DFT results

* orthorhombic Pd2PtAl6 in Immm, no. 71: r2SCAN, for the best-conducting or the mean polarisation energy of the first plasmon for the polarisation of highest conductivity or averaged over polarisations 2.97 eV
* hexagonal Y10In3Bi3 in P-62m, no. 189: r2SCAN+rVV10, for the best-conducting or the mean polarisation (remark: above a zero of ε1 at 0.14 eV that is too damped to count) energy of the first plasmon for the polarisation of highest conductivity or averaged over polarisations 13.17 eV